Computed values

formula	symmetry	method	result
cubic NiZnNbMg	F-43m	DFT (LDA)	unit-cell volume 228.8 Å³; number of formula units Z 4
hexagonal WVN2	P-6m2	PET-MAD-S 1.6 (machine-learned potential)	unit-cell volume 37.61 Å³; number of formula units Z 1
rhombohedral Tc3Zr5La8O28	R-3m	DFT-r2SCAN	unit-cell volume (hexagonal axes) 1847 Å³; number of atoms in the cell 132
AuB3P3	Pm	GFN1-xTB (tight binding)	unit-cell volume 120.2 Å³; number of formula units Z 1; volume per atom 17.17 Å³
hexagonal Co6FeGe	P-6m2	DFT-PBEsol	unit-cell volume 85.60 Å³; number of atoms in the cell 8; volume per atom 10.70 Å³
orthorhombic NiNbSb	Pnma	DFT-r2SCAN	unit-cell volume (Z = 4) 198.5 Å³; volume per atom 16.54 Å³
monoclinic K2Rb3CsI6	C2/m	r2SCAN+rVV10	unit-cell volume (24 atoms) 1156 Å³
monoclinic Al5P3As2	Cm	BEEF-vdW	unit-cell volume 438.4 Å³; number of formula units Z 2
ScNiB4	I4/mmm	DFT-r2SCAN	unit-cell volume (48 atoms) 448.8 Å³
hexagonal AlRu7	P-6m2	vdW-DF2	unit-cell volume 118.6 Å³; number of atoms in the cell 8
C15 Ni2Sc	-	DFT-PBEsol	unit-cell volume 316.0 Å³; number of formula units Z 8
cubic SnPtLa	F-43m	DFT-PBEsol	unit-cell volume 312.6 Å³; number of formula units Z 4; volume per atom 26.05 Å³